Tl2HgVCl6 (I4/m) by r²SCAN+U+rVV10 → net moment 0.30 μB per atom